DFT results

compound & space group & system & theory & Seebeck coefficient with 10¹⁹ holes per cm³ at 600 K from the bands alone [μV/K] & conductivity mass with 10¹⁹ holes per cm³ at 600 K [mₑ] & complexity factor with 10¹⁹ holes per cm³ at 600 K & peak power factor with holes at 600 K for 10 fs [μW/(cm K²)] & peak power factor with holes at 600 K for 10 fs along the best axis [μW/(cm K²)] & ratio of the best axis's peak power factor with holes at 600 K to the worst axis's at that doping \\
\hline
Au$_{2}$SbAsTe$_{2}$ & P2$_{1}$/c & temperature: 600, bands: hse06, doping: 19 & Boltzmann transport at a constant relaxation time (r2SCAN's bands fitted to HSE06's, with spin-orbit coupling) & 437 & 0.52 & 5.2 & 35.5 & 58.9 & 3.0 \\
PdBa$_{4}$As$_{2}$ & I$\bar{4}$2d & temperature: 600, bands: hse06, doping: 19 & Boltzmann transport at a constant relaxation time (r2SCAN's bands fitted to HSE06's, with spin-orbit coupling) & 356 & 0.44 & 2.4 & 19.6 & 47.9 & 8.7 \\
CdCu$_{2}$SiTe$_{2}$Se$_{2}$ & Fmm2 & temperature: 600, bands: hse06, doping: 19 & Boltzmann transport at a constant relaxation time (r2SCAN's bands fitted to HSE06's, with spin-orbit coupling) & 364 & 0.59 & 1.7 & 39.9 & 91.9 & 6.3 \\